Simulation summary

r2SCAN+U run on GdCrVO₆ in Cc, monoclinic finished: unit cell volume = 422.3 Å³, number of formula units Z = 4
PET-OMat-S (machine-learned potential) run on MgGeN₂ in R3m, rhombohedral finished: unit cell volume (hexagonal axes, 12 atoms) = 147.8 Å³
HSE06 run on LiYOSe in P4/nmm finished: unit cell volume = 134.6 Å³, number of formula units Z = 2
PBEsol run on ScPt₂Ga in Cmcm, orthorhombic finished: unit cell volume = 259.8 Å³, number of atoms in the cell = 16
rev-vdW-DF2 run on Ge₂TeI₂ in R3̄m, rhombohedral finished: unit cell volume (hexagonal axes) = 483.3 Å³, number of formula units Z = 3
PBE run on In₄Sb₂AsP in P4̄2m, tetragonal finished: unit cell volume = 256.7 Å³, number of atoms in the cell = 8
rev-vdW-DF2 run on TeS₂ in R3̄m, rhombohedral finished: unit cell volume (hexagonal axes, Z = 3) = 224.3 Å³, volume per atom = 24.92 Å³
r2SCAN run on Th2Pt2In in Immm finished: unit cell volume (Z = 2) = 238.0 Å³
HISS run on InGaSbN in P4/nmm finished: unit cell volume = 160.2 Å³, number of formula units Z = 2
r2SCAN run on PdSb₂ in I4/mmm, tetragonal finished: unit cell volume (Z = 2) = 146.8 Å³
r2SCAN+rVV10 run on Ta₃Cu₂AuZn₆ in Cmmm, orthorhombic finished: unit cell volume (Z = 2) = 347.9 Å³, volume per atom = 14.50 Å³
HSE06 run on fluorite-type MgF₂ finished: unit cell volume = 120.1 Å³, number of formula units Z = 4
r2SCAN run on V₂MoZn in P4/mmm, tetragonal finished: unit cell volume (4 atoms) = 56.60 Å³, volume per atom = 14.15 Å³
HSE06 run on rutile GeO₂ finished: unit cell volume = 55.62 Å³, number of atoms in the cell = 6
PBEsol run on Zr₄Rh₄SbAs₃ in P4̄3m, cubic finished: unit cell volume = 226.2 Å³, number of formula units Z = 1, volume per atom = 18.85 Å³
PBE+U run on Na₂NiO₂F in P3̄m1, trigonal finished: unit cell volume (12 atoms) = 131.6 Å³
PBEsol run on InGaPAs in Pmn2₁, orthorhombic finished: unit cell volume (8 atoms) = 191.5 Å³
r2SCAN run on Na4CuO4 in I4/m finished: unit cell volume = 237.2 Å³, number of atoms in the cell = 18, volume per atom = 13.18 Å³
MACE-MPA-0 (machine-learned potential) run on Ag₂O in Fm3̄m, cubic finished: unit cell volume = 191.1 Å³, number of formula units Z = 4
HSE06 run on Ba₂PCl in R3̄m, rhombohedral finished: unit cell volume (hexagonal axes) = 428.3 Å³, number of atoms in the cell = 12
r2SCANh run on ScIn₃₁O₄₈ in R3, rhombohedral finished: unit cell volume (hexagonal axes) = 3022 Å³, number of atoms in the cell = 240
r2SCAN run on Ta₂Fe₃Ga in P6₃/mmc, hexagonal finished: unit cell volume = 163.9 Å³, number of atoms in the cell = 12, volume per atom = 13.66 Å³
PBEsol run on Ag₂In₃Bi in Fmm2, orthorhombic finished: unit cell volume = 550.7 Å³, number of formula units Z = 4
PBEsol run on Co₂RuAl₄ in R3m, rhombohedral finished: unit cell volume (hexagonal axes) = 278.5 Å³, number of atoms in the cell = 21
PBEsol run on MgVH6 in R-3m finished: unit cell volume (hexagonal axes) = 159.4 Å³, number of formula units Z = 3
r2SCAN run on Rb₂CuZnF₆ in P4/mmm, tetragonal finished: unit cell volume = 136.9 Å³, number of formula units Z = 1
PET-MAD-S 1.6 (machine-learned potential) run on Ta₂Nb₄MoW₅ in Cm, monoclinic finished: unit cell volume (Z = 2) = 404.8 Å³
PBEsol run on AlHfNbO₆ in P4₂nm, tetragonal finished: unit cell volume = 197.8 Å³, number of formula units Z = 2
PET-OMat-S (machine-learned potential) run on Y₃TlZnAs₂P₂ in Cmm2, orthorhombic finished: unit cell volume = 569.5 Å³, number of formula units Z = 2
MACE-MPA-0+D3(BJ) (machine-learned potential) run on LaAgTe2 in P212121 finished: unit cell volume = 501.3 Å³, number of formula units Z = 4
r2SCANh run on cubic SrTiO₃ in Pm3̄m, cubic finished: unit cell volume = 59.10 Å³, number of formula units Z = 1, volume per atom = 11.82 Å³
r2SCAN run on La2GaTe in Cmcm finished: unit cell volume = 505.4 Å³, number of atoms in the cell = 16, volume per atom = 31.59 Å³